HgTlCl3 (space group Pnma); vdW-DF-cx; volume of the unit cell (Z = 4) 540.4 Å³
Al3PSb2 (space group P3m1); vdW-DF3-opt1; volume of the unit cell (6 atoms) 156.9 Å³
PuCuCl6 (space group C2/m); r2SCAN+U+rVV10; volume of the unit cell (Z = 2) 410.6 Å³
Al2Te3 (space group P6_1); r2SCAN+rVV10; volume of the unit cell 960.0 Å³; number of atoms in the cell 30
BaRbPO4 (space group Pnma); HSEsol; volume of the unit cell 439.3 Å³; number of formula units Z 4
Zn2PtMgLa (space group Imm2); r²SCAN; volume of the unit cell 205.0 Å³; number of atoms in the cell 10
Sb8Te5S7 (space group Pm); PBE+D3(BJ); volume of the unit cell 542.4 Å³; number of formula units Z 1; volume per atom 27.12 Å³
GaAgSTe (space group Cc); OFR2; volume of the unit cell 401.7 Å³; number of atoms in the cell 16; volume per atom 25.11 Å³